First-principles data

Q: What does r2SCAN+rVV10 give for ScPd2 in P6222?
A: The M_tot per f.u. is 0.00 Bohr magnetons.

Task: estimate the HSE06 hybrid DFT result for CrSBr in Pmmn.
Answer: net magnetic moment 3.0 μB per formula unit

Q: What does r2SCANh give for YSc15Mo8O48 in Fmm2?
A: The net moment per formula unit is 0.00 μB.

Q: What does WC give for CoAg in P-6m2 (remark: another spin order may be lower)?
A: The net moment is 1.76 μB/formula unit.

Q: What does r2SCAN+U give for RbAgNpBr6 in P-31c?
A: The total spin moment per formula unit is 3.00 μB.

Q: What does r2SCAN meta-GGA give for EuMg2Sb2 in P-3m1 (remark: in its own antiferromagnetic order)?
A: The net moment is 0.00 μB/formula unit.

Task: estimate the r2SCAN meta-GGA result for NbMn3Pt12 in P4/mmm.
Answer: magnetic moment 0.00 μB/formula unit

Task: estimate the r2SCAN meta-GGA result for Y12Co6Si in Im-3.
Answer: total magnetic moment 0.54 μB/formula unit

Task: estimate the HSE06 hybrid DFT result for Sc3VO6 in R-3.
Answer: magnetic moment per formula unit 2.0 μB

Q: What does r2SCAN meta-GGA give for CeBiPuO2 in I4mm?
A: The M_tot is 5.74 μB per formula unit.

Task: estimate the r2SCAN meta-GGA result for Ca3AsN in Pm-3m.
Answer: M_tot per f.u. 0.00 Bohr magnetons

Q: What does r2SCAN+rVV10 give for defect chalcopyrite MgGa2Se4?
A: The net moment per formula unit is 0.00 μB.

Task: estimate the r2SCAN meta-GGA result for K2Pd3P2 in Cmcm.
Answer: total magnetic moment 0.00 μB per formula unit

Q: What does r2SCAN+rVV10 give for CsKV2Cl6 in P63/mmc?
A: The magnetic moment is 0.00 μB per formula unit.

Q: What does DFT (PBE) give for La2GeI2 in P-3m1?
A: The M_tot is 0.00 μB per formula unit.

Q: What does r2SCAN+U give for BaNi(PO4)2 in C2/m?
A: The net moment is 0.00 μB/formula unit.